DFT results

GeO3Tl2 [Cmc21, orthorhombic] by r²SCAN+rVV10 -> total magnetic moment 0.00 μB per formula unit
Co3Fe2Ge [P-3m1, trigonal] by hybrid DFT (HSE06) -> magnetic moment per formula unit 11.00 μB
Hf15O32Ti [Cm, monoclinic] by DFT (r2SCAN) -> net magnetic moment 0.00 μB/formula unit
VZn4Zr [F-43m, cubic] by DFT (r2SCAN) -> magnetic moment 2.81 μB per formula unit